Ba<sub>3</sub>Zn<sub>3</sub>Ga<sub>2</sub> in Cmcm was studied in DFT-r2SCAN, where its distance to the convex hull equals 41 meV atom⁻¹, its atomisation energy per atom equals 2.35 eV/atom, its total density of states (TDOS) at E<sub>F</sub> equals 0.63 per eV per atom, its band-structure Sommerfeld coefficient γ<sub>band</sub> equals 11.84 mJ/(mol K²) and its mass density equals 5.34 g/cc.